First-principles data

SrB<sub>6</sub>O<sub>4</sub>N<sub>4</sub> (C2) was studied in r2SCAN, where its conventional cell volume (30 atoms) equals 317.1 Å³ and its volume per atom equals 10.57 Å³. HfMoN<sub>2</sub> (P-3m1) was studied in PET-MAD-S 1.6 (machine-learned potential), where its conventional cell volume (4 atoms) equals 44.31 Å³. CaF2-type UN<sub>2</sub> was studied in r2SCAN, where its conventional cell volume (12 atoms) equals 145.9 Å³. Within PBEsol, ordered Mg<sub>0.6</sub>Zn<sub>0.4</sub>O (R-3m) is found to have a conventional cell volume (hexagonal axes, 30 atoms) of 284.8 Å³.